Calculated properties

Task: estimate the r2SCAN+U result for Cu2CoF6 (Cc, #9).
Answer: energy above the hull (EAH) 85 meV per atom and mass density 4.70 g/cm³

Q: What does HSE06 give for the Co2Ag3Al3(010) surface (Cm, #8) (7.2 Å film) (remark: doubtful: it includes the strain energy of another functional's geometry)?
A: The surface formation energy is 1.33 J m⁻².

Q: What does r2SCAN with HSE06 band edges give for Ag substituting for Na in Na2PtH6 (Fm-3m, #225) (in equilibrium with the phases into which the crystal would decompose)?
A: The formation energy with the Fermi level at midgap is 1.81 eV.

Q: What does r2SCAN+U give for Li3Co3MnO8 (C2/m, #12)?
A: The electron effective mass m* is 3.00 m_0.

Q: What does r2SCAN+U give for Sr4Ca3MnO8 (R-3m, #166)?
A: The electron density-of-states effective mass is 0.89 m_0, the effective DOS Nc (T = 300 K) is 2.1e+19 per cm³, the CB1–CB2 separation within the CBM spin channel is 0.00 eV, the effective mass of a hole (m*h) is 1.7 m_0, the density-of-states mass md* for holes is 5.4 m_0 and the effective density of states at the valence band edge at 300 K is 3.1e+20 per cm³.

Task: estimate the r2SCAN+U+rVV10 result for MnSnGe2Br8 (P-1, #2).
Answer: Mn-site μ_spin magnitude (incl. SOC) 4.53 μB

Task: estimate the r2SCAN+rVV10 result for the LuPd(110) [Pm-3m]/Hf2S(0001) [P63/mmc] interface.
Answer: interfacial work of separation 2.92 J m⁻², shortest nearest-neighbor distance across the interface 2.68 Å and work function of LuPd minus that of Hf2S -0.964 eV

Task: estimate the r²SCAN result for Ca2Cu2SbAs (P-6m2, #187).
Answer: Pugh's ductility index (B/G) 1.52, compressional wave velocity 4.81 km/s, transverse acoustic velocity 2.85 km/s, average sound velocity 3.15 km/s, Debye temperature TD 337 K and theoretical minimum κL 0.75 W/m·K

Task: estimate the r2SCAN+U result for the double perovskite Nd2CoMnO6(111) surface (outermost layer O, subsurface 3 O) (remark: 4f levels left out).
Answer: occupied surface-state level above the bulk VBM 0.25 eV, energy of the lowest unoccupied surface state below the CBM 0.50 eV and tensile surface stress τ averaged over in-plane directions 1.8 N/m

Q: What does PBEsol give for TiAs (P-6m2) (-3% biaxial strain in the (0001) plane, other dimensions held) (remark: without LO-TO splitting)?
A: The highest optical phonon frequency at Γ is 320 cm⁻¹.

Task: estimate the r²SCAN result for YFeAl (Imma).
Answer: total magnetic moment per atom 0.00 Bohr magnetons per atom
Experimentally, YFeAl (MgZn2 type, P63/mmc) has a saturation moment per atom of 0.033 μB.

Q: What does HSE06+D3(BJ) give for C6H4S4 (P-1) (at 1 GPa)?
A: The lowest zone-centre optic mode frequency (negative when imaginary) is 28.36 cm⁻¹.

Q: What does r²SCAN give for ThPtAs (P3m1, #156)?
A: The Th 6d orbital occupancy per atom is 2.7, the EF-referenced center of mass of the occupied Th 6d partial DOS is -3.24 eV, the Th 5f orbital occupancy per atom is 0.6, the EF-referenced center of mass of the occupied Th 5f partial DOS is -2.40 eV, the Pt 5d orbital occupancy per atom is 8.7 and the EF-referenced center of mass of the occupied Pt 5d partial DOS is -4.19 eV.

Q: What does r2SCAN+rVV10 shifted to the HSE06 gap give for K2SeBr2Cl4 (I4/mmm, #139)?
A: The ordinary refractive index at 589 nm is 2.27 and the RI at 589 nm (along c) is 2.60.

Task: estimate the r²SCAN result for TaIrGa (P-62m).
Answer: mean Bader atomic volume of tantalum 13.5 Å³, mean Bader atomic volume of iridium 19.8 Å³ and mean Bader atomic volume of gallium 12.9 Å³

Task: estimate the r²SCAN result for YSc5Se6 (C2/m).
Answer: bare conduction-electron plasma energy Ep 5.15 eV, lowest unscreened intraband plasma energy over electric-field directions 4.73 eV, lowest plasmon energy 2.49 eV, width of the transparency window above the plasmon 0.00 eV, plasmonic quality factor −ε1/ε2 at 633 nm 1.5 and percentage of solar radiation absorbed by an opaque slab 36 %

Task: estimate the r2SCAN+SOC result for Sr(NO2)2·H2O (P21, #4).
Answer: energy separation of the spin-split valence bands 0.00 meV and magnitude of the conduction-band spin splitting 0.00 meV

Q: What does r²SCAN give for AgGaSiO5 (P1, #1)?
A: The formation energy is -1.74 eV per atom.

Q: What does r2SCAN+SOC give for the ZrWMoN2(010) surface (Cc, #9) (10.4 Å film)?
A: The electron work function is 3.26 eV.

Q: What does PBEsol give for the Ca3YO4(105) surface (I4/mmm, #139)?
A: The electron work function is 2.76 eV.

Task: estimate the PBE0 result for hexagonal close-packed rhenium.
Answer: Debye temperature TD 417 K
In experiments on it, the Debye temperature is 415 K (hcp).

Task: estimate the r2SCAN+SOC result for p-type conduction in chalcopyrite ZnSiSb2 (remark: The undoped crystal's own electrons and holes change the coefficient by 10 μV/K or more up to 10¹⁹ per cm³ at 900 K, and the second set's often at heavier doping and lower temperature too. Those values hang on the gap, and on giving electrons and holes the same relaxation time. r2SCAN usually makes a gap too narrow. HSE06 gives these bands a gap of 1.02 eV).
Answer: maximum S²σ/τ at 300 K for abs(S) ≥ 100 μV/K 4.4 ×10¹⁰ W/(m K² s), maximum S²σ/τ at 600 K for abs(S) ≥ 100 μV/K 16 ×10¹⁰ W/(m K² s) and maximum S²σ/τ at 900 K for abs(S) ≥ 100 μV/K 37 ×10¹⁰ W/(m K² s)

Q: What does r2SCAN+SOC give for FeInF6 (R-3, #148)?
A: The magnetocrystalline anisotropy constant is 0.029 MJ/m³ and the anisotropy energy E_ani is 0.019 meV per magnetic atom.

Task: estimate the r2SCAN+rVV10 result for amorphous aluminum silicon oxide (Si/(Al+Si) = 0.31) (remark: a learned potential made the glass; this method failed its lab check; its conductivities tend to be low).
Answer: thermal conductivity (Allen-Feldman, 600 K) 1.49 W/m·K

Q: What does r²SCAN give for Sc4GaGeN2 (P-6m2)?
A: The shortest Sc–N distance is 2.23 Å, the shortest Sc–Ge distance is 2.86 Å and the shortest Sc–Ga distance is 2.94 Å.

Task: estimate the r²SCAN result for dilithium hexafluoroiridate (P42/mnm, #136).
Answer: electron effective mass m* 21.00 m_0

Task: estimate the HSE06+SOC result for IrSbS (Pca21).
Answer: intrinsic Saa(900 K) -253 μV K⁻¹, Seebeck coefficient along b at zero doping and T = 900 K -97 μV K⁻¹ and thermopower S (undoped, c direction, 900 K) -69 μV K⁻¹

Task: estimate the r2SCAN with HSE06 band edges result for N substituting for O in alpha-magnesium pyrovanadate (site 4e at 0.17 0.13 0.96, in the growth that favours it most) (remark: further charges may be stable).
Answer: formation energy with the Fermi level at midgap 3.75 eV

Task: estimate the r²SCAN result for the bismuth pyrotitanate(011) surface (Ima2, #46).
Answer: surface formation energy 0.81 J m⁻²

Q: What does r2SCAN+rVV10 give for copper monobromide-IV (P4/nmm, #129)?
A: The Pugh's ductility index (B/G) is 2.27, the compressional wave velocity is 2.65 km/s, the transverse acoustic velocity is 1.40 km/s, the average sound velocity is 1.56 km/s, the Debye temperature TD is 168 K and the theoretical minimum κL is 0.39 W/m·K.
Experiment gives CuBr (F-43m) a longitudinal speed of sound of 3.33 km/s (single crystal, low temperature, resonant Brillouin scattering) and a Debye temperature of 207 K (300 K).

Task: estimate the r²SCAN result for LaSiF (Cmcm, #63).
Answer: CIELAB lightness L* 71, CIELAB a* (+ red, − green) -2, b* coordinate in CIELAB colour space 15 and chroma C* 15

Q: What does r2SCAN+SOC give for Ag2MnAsS4 (I-4, #82)?
A: The net spin magnetization is 0.26 T.